Calculated properties

α-AgAlO2 (temperature: 600, bands: hse06, doping: 21) was studied in Boltzmann transport at a constant relaxation time (r2SCAN's bands fitted to HSE06's, with spin-orbit coupling), where its p-type Seebeck coefficient S (CRTA, p = 10²¹ cm⁻³, T = 600 K) equals 223 μV K⁻¹, its m*_cond (p = 10²¹ cm⁻³, T = 600 K) equals 1.39 mₑ, its p-type Fermi surface complexity factor N_v*K* (10²¹ cm⁻³, 600 K) equals 8.6, its p-type power factor maximised over carrier concentration at 600 K for a 10 fs scattering time equals 100.9 μW/(cm K²), its p-type PF_max (best axis, 600 K, τ = 10 fs) equals 113.1 μW/(cm K²) and its best-to-worst-axis S²σ ratio at 600 K, at the hole concentration that maximizes the best-axis S²σ equals 1.5.